According to a dielectric-dependent hybrid + spin-orbit coupling, the LaAlxLu1−xO3 (x = 0.5)/Sr0.5Pb0.5Zr0.75Ti0.25O3 heterojunction, coherently strained to (001)-oriented LaAl0.5Lu0.5O3 has a band offset VBM(LaAl0.5Lu0.5O3) − VBM(Sr0.5Pb0.5Zr0.75Ti0.25O3) of -0.627 eV, a computed bandgap of LaAl0.5Lu0.5O3 of 6.499 eV and a computed bandgap of Sr0.5Pb0.5Zr0.75Ti0.25O3 of 3.560 eV.
According to HSE06 + spin-orbit coupling, the InxGa1−xN (x = 0.0625)/AlxGa1−xN (x = 0.375) heterojunction, coherently strained to (0001)-oriented GaN (remark: this method failed a lab check: barrier for holes) has a band offset VBM(In0.0625Ga0.9375N) − VBM(Al0.375Ga0.625N) of 0.315 eV.
At the HSE06 + spin-orbit coupling level, the HgxMg1−xTe (x = 0.3125)/InSb heterojunction, coherently strained to (110)-oriented InSb shows a band offset VBM(Hg0.3125Mg0.6875Te) − VBM(InSb) of -0.932 eV, a computed bandgap of Hg0.3125Mg0.6875Te of 1.558 eV and a computed bandgap of InSb of 0.077 eV.
At the a dielectric-dependent hybrid + spin-orbit coupling level, the KxAg1−xSbO3 (x = 0.5)/CaSnO3 heterojunction, coherently strained to (001)-oriented SrTiO3 shows a band offset VBM(K0.5Ag0.5SbO3) − VBM(CaSnO3) of 1.206 eV, a computed bandgap of K0.5Ag0.5SbO3 of 1.165 eV and a computed bandgap of CaSnO3 of 5.189 eV.
At the a dielectric-dependent hybrid + spin-orbit coupling level, the β-Ga2O3/β-(AlxGa1−x)2O3 (x = 0.625) heterojunction, coherently strained to (010)-oriented β-Al0.5Ga1.5O3 (remark: this method failed a lab check: barrier for holes) shows a band offset VBM(β-Ga2O3) − VBM(β-Al1.25Ga0.75O3) of 0.041 eV.
According to a dielectric-dependent hybrid + spin-orbit coupling, the β-(AlxGa1−x)2O3 (x = 0.625)/β-AlGaO3 heterojunction, coherently strained to (001)-oriented β-Al1.25Ga0.75O3 (remark: this method failed a lab check: barrier for holes) has a band offset VBM(β-Al1.25Ga0.75O3) − VBM(β-AlGaO3) of -0.071 eV.
According to HSE06 + spin-orbit coupling, the CdS/InxGa1−xP (x = 0.75) heterojunction, coherently strained to (110)-oriented InP has a band offset VBM(CdS) − VBM(In0.75Ga0.25P) of -0.988 eV, a computed bandgap of CdS of 2.087 eV and a computed bandgap of In0.75Ga0.25P of 1.262 eV.
According to a dielectric-dependent hybrid + spin-orbit coupling, LaScO3/YScO3 on SrSnO3(001) has a band offset VBM(LaScO3) − VBM(YScO3) of -0.097 eV, a computed bandgap of LaScO3 of 6.173 eV and a computed bandgap of YScO3 of 6.313 eV.
According to a dielectric-dependent hybrid + spin-orbit coupling, the PbHfO3/LaScxIn1−xO3 (x = 0.25) heterojunction, coherently strained to (001)-oriented PbHfO3 has a band offset VBM(PbHfO3) − VBM(LaSc0.25In0.75O3) of 0.736 eV, a computed bandgap of PbHfO3 of 3.484 eV and a computed bandgap of LaSc0.25In0.75O3 of 5.431 eV.
According to HSE06 + spin-orbit coupling, the ZnO/Mg0.0625Cd0.0625Zn0.875O heterojunction, coherently strained to (10−10)-oriented ZnO (remark: this method failed a lab check: barrier for holes) has a band offset VBM(ZnO) − VBM(Mg0.0625Cd0.0625Zn0.875O) of 0.0342 eV.
According to a dielectric-dependent hybrid + spin-orbit coupling, the Ba0.5Ca0.5Hf0.25Sn0.75O3/KNbO3 heterojunction, coherently strained to (001)-oriented KTa0.5Nb0.5O3 has a band offset VBM(Ba0.5Ca0.5Hf0.25Sn0.75O3) − VBM(KNbO3) of -0.614 eV, a computed bandgap of Ba0.5Ca0.5Hf0.25Sn0.75O3 of 5.25 eV and a computed bandgap of KNbO3 of 2.90 eV.
According to HSE06 + spin-orbit coupling, GaSb/Hg0.3125Cd0.6875Se on GaSb(110) has a band offset VBM(GaSb) − VBM(Hg0.3125Cd0.6875Se) of 1.133 eV, a computed bandgap of GaSb of 0.593 eV and a computed bandgap of Hg0.3125Cd0.6875Se of 0.807 eV.